First-principles data

CaPbGe2O6 (#225)
functional: r2SCAN
incompressibility: 200 GPa

Sr4As2Te (#227)
functional: r2SCAN+rVV10
incompressibility: 31 GPa

Ba2ScMoO6 (#139)
functional: r2SCAN+U
incompressibility: 159 GPa

Pd4Pt5Zn2 (#12)
functional: r2SCAN
incompressibility: 212 GPa

DyNi2Si (#62)
functional: r2SCAN
incompressibility: 141 GPa

ordered Y2Si0.75Ge1.25O7 (#1)
functional: HSE06
incompressibility: 149 GPa

O1-NiO2 (P-3m1)
functional: r2SCAN+U+rVV10
incompressibility: 84 GPa

CaLaPdCu (#216)
functional: HSE06
incompressibility: 54 GPa

Sr2Sb2S5 (#14)
functional: r2SCAN+rVV10
incompressibility: 31 GPa

TiNb4MoGa2 (#115)
functional: r2SCAN
incompressibility: 171 GPa

Y6Ga2Al (#71)
functional: r2SCAN
incompressibility: 56 GPa

MgHfO3 (#148)
functional: r2SCAN
incompressibility: 161 GPa

Ti3VN4 (#139)
functional: r2SCAN
incompressibility: 285 GPa

Sr2Ir3ZnGe4 (#115)
functional: r2SCAN
incompressibility: 116 GPa

TaNb6VSe4 (#107)
functional: rVV10
incompressibility: 75 GPa

Sr4SnN4 (#2)
functional: r2SCAN
incompressibility: 74 GPa

Y2CrZnC (P4/mmm)
functional: r2SCAN
incompressibility: 92 GPa

Pt3STe3Se2 (#146)
functional: optB88-vdW
incompressibility: 54 GPa

Mg2HfZn3 (#123)
functional: PET-OMAD-S (machine-learned potential)
incompressibility: 70 GPa

Li3As (#194)
functional: r2SCAN
incompressibility: 37 GPa

MgTi3N4 (R-3m)
functional: r2SCAN
incompressibility: 252 GPa

Sc2CI2 (#166)
functional: r2SCAN+D4
incompressibility: 40 GPa

Hf2NiAsP (#194)
functional: r2SCAN
incompressibility: 165 GPa

Sc2TaPt9 (#123)
functional: r2SCAN
incompressibility: 237 GPa

grossular (Ca3Al2Si3O12)
functional: r2SCAN
incompressibility: 171 GPa
experiment: bulk modulus = 168.4 GPa (grossular, garnet, single crystal, 298 K, adiabatic, 99 mol% grossular)

Mg3Zn2In2 (C2/m)
functional: r2SCAN
incompressibility: 49 GPa

Ca2Ag2ZrSe4S (#8)
functional: SevenNet-0 (machine-learned potential)
incompressibility: 49 GPa

AgSc2S4 (Fd-3m)
functional: r2SCAN
incompressibility: 72 GPa

CaGaP (#129)
functional: PBEsol
incompressibility: 46 GPa

Ba5In2Sb6 (#55)
functional: r2SCAN+rVV10
incompressibility: 34 GPa

CoHPO3·H2O (Pca21)
functional: r2SCAN+U+rVV10
incompressibility: 54 GPa

BaThN2 (P63/mmc)
functional: r2SCAN
incompressibility: 114 GPa